Simulation summary

Formula & Space group & System & Theory & Remark & Result \\
\hline
Mg1 N3 Y4 & P6$_{3}$/mmc, no. 194 & - & r²SCAN & the magnetic order is undecided & maximum local moment m$_{max}$ 0.07 Bohr magnetons; μ$_{0M}$ 0.05 T; absolute spin polarisation at the Fermi level 18 % \\
non-crystalline ZrO$_{2}$-SiO$_{2}$-TiO$_{2}$ (23 mol% SiO$_{2}$ and 19 mol% TiO$_{2}$, balance ZrO$_{2}$) & - & - & r2SCAN+rVV10 & a learned potential made the glass & harmonic heat capacity at 500 K 0.644 J/g·K; harmonic heat capacity at 600 K 0.671 J/g·K \\
ilmenite-type LiNbO$_{3}$ & - & - & r²SCAN & - & splitting of the top two valence bands 0.10 eV \\
Nb3 Ru1 & Pm$\bar{3}$n, no. 223 & +1% uniaxial strain parallel to [111] & r²SCAN & - & average DOS within approximately ±0.2 eV of the Fermi level 0.669 states/eV per atom; strain energy per atom 0.846 meV atom⁻¹; axial stress under uniaxial loading (tensile positive) 1.599 GPa \\
non-crystalline Si$_{25}$Te$_{75}$ & - & - & r2SCAN+rVV10 & a learned potential made the glass; this method failed its lab check; its conductivities tend to be low & k$_{AF}$ (T = 300 K) 0.111 W m⁻¹ K⁻¹; thermal diffusivity at 300 K 0.103 mm²/s \\
Bi2O2(TeO3) & Aem2 & N on O's site, site 8d at 0.43 0.14 0.21 & r2SCAN+rVV10 with HSE06 band edges & - & zero-phonon line (ZPL) for electron capture at q = 0 2.25 eV; reorganization energy for electron capture by the q = 0 defect 0.72 eV; average phonon energy for electron capture in charge state 0 48 meV; classical ΔE$_{b}$ for nonradiative electron capture at charge 0 0.82 eV; PL peak position for radiative electron capture by the 0 charge state 1.53 eV; emission FWHM at 300 K for electron capture in charge state 0 0.51 eV \\
Ca2 Mg6 Y1 & P6/mmm, no. 191 & - & r²SCAN & metallic, and in good metals electrons carry most of the heat & bulk-to-shear modulus ratio 1.60; v$_{l}$ 5.34 km s⁻¹; transverse acoustic velocity 3.11 km s⁻¹; v$_{m}$ 3.45 km s⁻¹; Debye temperature T$_{D}$ 338 K; amorphous limit of the lattice thermal conductivity 0.70 W m⁻¹ K⁻¹ \\
Ca4 In1 Ru1 & C2/c, no. 15 & - & r²SCAN & - & ρλ along the worst axis 85.1 ×10⁻¹⁶ Ω m² \\
La4 N2 Se3 & C2/c, no. 15 & - & r2SCAN+rVV10 & - & splitting of the top two valence bands 0.01 eV \\
CaPd2Al2 & I4/mmm & - & r²SCAN & - & lightness (L*) 93; a* coordinate in CIELAB color space -4; b* (CIELAB color) 14; C* (CIELAB color) 14 \\
Be15 Hf2 Ni2 & R$\bar{3}$m, no. 166 & - & r²SCAN & - & occupation n_5d per Hf atom 2.9; occupied Hf 5d band center relative to the Fermi level -2.11 eV; occupation n_3d per Ni atom 8.7; occupied Ni 3d band center relative to the Fermi level -2.31 eV \\
α-Cu3V2O8 & P-1 & at 600 K & r²SCAN & - & phonon frequency below which 50% of the heat is carried for a grain size of 100 nm 96 1/cm; phonon frequency below which 90% of the heat is carried for a grain size of 100 nm 303 1/cm \\